DFT results

* K₂SrNpSe₄ (potassium strontium neptunium selenide) (P2/m): r2SCAN+rVV10 Np-site μ_spin magnitude (incl. SOC) 2.90 Bohr magnetons
* Ra₂NpPuO₆ (radium neptunium plutonium oxide) (Fm-3m): r²SCAN Np-site μ_spin magnitude (incl. SOC) 2.41 Bohr magnetons, Pu-site μ_spin magnitude (incl. SOC) 3.39 Bohr magnetons
* Co3Ir2 (C2/m): r²SCAN Co-site μ_spin magnitude (incl. SOC) 2.04 Bohr magnetons, Ir-site μ_spin magnitude (incl. SOC) 0.55 Bohr magnetons, total spin magnetic moment with spin-orbit coupling 6.92 μB per formula unit
* Rb₃Li₂AuF₉ (rubidium lithium gold fluoride) (P-3m1): r²SCAN Au-site μ_spin magnitude (incl. SOC) 0.40 Bohr magnetons
* Mn₂RhPt₅ intermetallic (Pbam): r²SCAN Mn-site μ_spin magnitude (incl. SOC) 3.99 Bohr magnetons, Rh-site μ_spin magnitude (incl. SOC) 0.14 Bohr magnetons, total spin magnetic moment with spin-orbit coupling 8.66 μB per formula unit
* LaRhPtSb2 (P4/nmm): r²SCAN Rh-site μ_spin magnitude (incl. SOC) 0.45 Bohr magnetons
* CrNi₅Sb (chromium nickel antimonide) (P4/mmm): r²SCAN Cr-site μ_spin magnitude (incl. SOC) 2.50 Bohr magnetons, total spin magnetic moment with spin-orbit coupling 2.90 μB per formula unit
* RbCmTe₄ (P4/nbm): r2SCAN+rVV10 size of the spin moment μS per curium atom with spin-orbit interaction included 6.74 Bohr magnetons
* K2SrNp2O7 (I4/mmm): r²SCAN Np-site μ_spin magnitude (incl. SOC) 1.61 Bohr magnetons
* Ta2MoMn (Fm-3m): r²SCAN Ta-site μ_spin magnitude (incl. SOC) 0.22 Bohr magnetons, Mo-site μ_spin magnitude (incl. SOC) 0.17 Bohr magnetons, Mn-site μ_spin magnitude (incl. SOC) 1.15 Bohr magnetons, total spin magnetic moment with spin-orbit coupling 0.65 μB per formula unit
* CsRb2WCl8 (P-1): r2SCAN+U+rVV10 W-site μ_spin magnitude (incl. SOC) 0.62 Bohr magnetons
* Ti4PtZn3 (Pmma): r²SCAN Ti-site μ_spin magnitude (incl. SOC) 0.73 Bohr magnetons
* CuPbTe₂O₇ (Pbcm): r2SCAN+U Cu-site μ_spin magnitude (incl. SOC) 0.71 Bohr magnetons
* Y₂NpN₄ (yttrium neptunium nitride) (Pbam): r²SCAN Np-site μ_spin magnitude (incl. SOC) 0.93 Bohr magnetons
* EuYbPd₂Pb₄ intermetallic (Amm2): r²SCAN Eu-site μ_spin magnitude (incl. SOC) 6.81 Bohr magnetons
* NiRh₄Ir intermetallic (Cmc2₁): r²SCAN Ni-site μ_spin magnitude (incl. SOC) 0.91 Bohr magnetons, Ir-site μ_spin magnitude (incl. SOC) 0.23 Bohr magnetons, total spin magnetic moment with spin-orbit coupling 2.30 μB per formula unit
* YbVO₃ (ytterbium vanadium oxide) (P-1): r2SCAN+U Yb-site μ_spin magnitude (incl. SOC) 0.57 Bohr magnetons, total spin magnetic moment with spin-orbit coupling 1.10 μB per formula unit
* KNaPaCl6 (P-31c): r2SCAN+rVV10 Pa-site μ_spin magnitude (incl. SOC) 0.86 Bohr magnetons, total spin magnetic moment with spin-orbit coupling 0.93 μB per formula unit
* Cs₂InTiI₆ (cesium indium titanium iodide) (C2/m): r2SCAN+U+rVV10 Ti-site μ_spin magnitude (incl. SOC) 1.00 Bohr magnetons
* MnMg₂SbO₆ (P2₁/m): r2SCAN+U Mn-site μ_spin magnitude (incl. SOC) 3.36 Bohr magnetons
* Cs₂Ni₂PaS₄ (cesium nickel protactinium sulfide) (C2/m): r²SCAN Ni-site μ_spin magnitude (incl. SOC) 0.34 Bohr magnetons
* SrEu₂NpO₆ (strontium europium neptunium oxide) (C2/m): r2SCAN+U Eu-site μ_spin magnitude (incl. SOC) 6.30 Bohr magnetons, Np-site μ_spin magnitude (incl. SOC) 1.72 Bohr magnetons
* CuCa₂Po₄O₁₀Cl₂ (P-1): r2SCAN+U Cu-site μ_spin magnitude (incl. SOC) 0.68 Bohr magnetons
* SrFePuO₆ (strontium iron plutonium oxide) (P-31c): r2SCAN+U Fe-site μ_spin magnitude (incl. SOC) 3.96 Bohr magnetons, Pu-site μ_spin magnitude (incl. SOC) 1.10 Bohr magnetons, total spin magnetic moment with spin-orbit coupling 5.95 μB per formula unit